Cu3TaTe2S2 (Cmm2) was studied in HSE06+D3, where its unit cell volume equals 355.7 Å³, its number of atoms in the cell equals 16 and its volume per atom equals 22.23 Å³.

rhombohedral TiTa2N4 (R-3m, no. 166) was studied in r2SCAN, where its unit cell volume (hexagonal axes) equals 212.3 Å³ and its number of atoms in the cell equals 21.

rhombohedral GaBP2 (R3m, no. 160) was studied in PET-OMAD-S (machine-learned potential), where its cell volume V (hexagonal axes) equals 186.6 Å³ and its number of atoms in the cell equals 12.

Within SCAN+rVV10, TiMo (Cmmm) is found to have a cell volume V of 62.65 Å³ and a number of formula units Z of 2.

Within r2SCAN, trigonal PdB (P-3m1, no. 164) is found to have a unit cell volume (4 atoms) of 44.30 Å³ and a volume per atom of 11.08 Å³.

trigonal ZrTa2C3 (P-3m1, no. 164) was studied in r2SCAN, where its conventional cell volume equals 70.08 Å³, its number of atoms in the cell equals 6 and its volume per atom equals 11.68 Å³.

Within r2SCAN, orthorhombic FePtPd3Cu3 (Pmm2, no. 25) is found to have a cell volume V of 108.4 Å³ and a number of atoms in the cell of 8.

Within LDA, rhombohedral Ti2PtNiGe2 (R3m, no. 160) is found to have a conventional cell volume (hexagonal axes) of 281.7 Å³, a number of atoms in the cell of 18 and a volume per atom of 15.65 Å³.